DFT results

According to PBEsol with the coupling to phonons, orthorhombic Ba1 Pd1 in No. 63 has an electronic specific heat coefficient γ of 0.92 mJ/(mol K²).
At the PBEsol with the coupling to phonons level, trigonal La2 Th1 in No. 164 shows an electronic specific heat coefficient γ of 35.18 mJ/(mol K²).
At the PBEsol with the coupling to phonons level, hexagonal Ba1 Te2 Y1 in No. 194 shows an electronic specific heat coefficient γ of 5.88 mJ/(mol K²).
At the PBEsol with the coupling to phonons level, ε-hafnium(II) hydride in No. 139 shows an electronic specific heat coefficient γ of 1.28 mJ/(mol K²).